Calculated properties

MACE-MPA-0 (machine-learned potential) run on CsKCd2OSe2 (space group No. 8) finished: bulk modulus K = 16 GPa
DFT-r2SCAN run on LaY2Mg3Ir3 (space group No. 38) finished: bulk modulus K = 93 GPa
PET-OMat-S (machine-learned potential) run on Sn4S2SeTe (space group C2/m) finished: bulk modulus K = 50 GPa
DFT-PBEsol run on LiIrSe2 (space group No. 164) finished: bulk modulus K = 67 GPa
DFT-PBEsol run on Sc2CoPt3Ag2 (space group No. 69) finished: bulk modulus K = 173 GPa
DFT-r2SCAN run on Sc3CSb (space group No. 65) finished: bulk modulus K = 93 GPa
DFT-r2SCAN run on Y3ScPd4 (space group No. 47) finished: bulk modulus K = 101 GPa
DFT-r2SCAN run on Mn6SiB2 (space group Immm) finished: bulk modulus K = 146 GPa